Calculated properties

1. titanium tantalum vanadium boride Ti$_2$TaV$_2$B$_6$ in Cmmm, orthorhombic: r²SCAN L* (CIELAB colour) 76, color coordinate a* 0.00, b* (CIELAB color) 3, C*$_{ab}$ 3
2. spinel ZnCr$_2$O$_4$: r2SCAN+U computed minimum direct energy gap 3.09 eV
3. Cd4Hg3S6Se in R3m: GGA-PBEsol lowest ω$_{opt}$(Γ) (< 0 if imaginary) 16.39 cm-1
4. Cu-Ag-Au compound CuAgAu$_4$ in C2/m, monoclinic: r²SCAN interband contribution to ε$_2$ at 0.5 eV 48, interband contribution to ε$_2$ at 0.75 eV 28, interband contribution to ε$_2$ at 1 eV 12, interband contribution to ε$_2$ at 1.25 eV 5.3, interband contribution to ε$_2$ at 1.5 eV 2.8, interband contribution to ε$_2$ at 2 eV 3.8
5. Ca-Pd-Au compound Ca$_3$PdAu$_8$ in R3m, rhombohedral: r²SCAN 400–700 nm absorption cross section per volume of a sphere in water in the small-particle limit 26 μm²/μm³, 700–1350 nm absorption cross section per volume of a sphere in water in the small-particle limit 4.2 μm²/μm³
6. Ca3Rh2Bi4 in C2/m: r2SCAN+rVV10 Re(ε) at 633 nm 0.53, imaginary part of the dielectric constant at a wavelength of 633 nm 14
7. B-Ta$_2$O$_5$ in C2/c, monoclinic, Ta-site Ce: DD-RSH-CAM transition level ε(0/1+) measured from the VBM 1.66 eV, transition level ε(0/1+) measured down from the CBM 4.05 eV, transition level ε(1-/0) measured from the VBM 1.73 eV, transition level ε(1-/0) measured down from the CBM 3.98 eV, transition level ε(2-/1-) measured from the VBM 4.29 eV, transition level ε(2-/1-) measured down from the CBM 1.42 eV
8. La$_6$Bi$_2$Sb$_3$Se in C2/m, monoclinic: r2SCAN+rVV10 Fermi-level density of states 0.23 per eV per atom